Computed values

Crystal & Space group & Functional & Result \\
\hline
Al2PAs & R3m & mBEEF & cell volume (hexagonal axes, 12 atoms) 258.7 Å³ \\
Sc$_4$S$_5$Se & No. 12 & HSE06 & volume of the conventional unit cell (20 atoms) 443.9 Å³ \\
beta-ferrous molybdate & C2/m & r²SCAN+U & volume of the conventional unit cell 661.9 Å³; number of atoms in the cell 48; volume per atom 13.79 Å³ \\
GaAuPd$_4$P & No. 123 & r2SCAN & unit cell volume 106.7 Å³; number of atoms in the cell 7 \\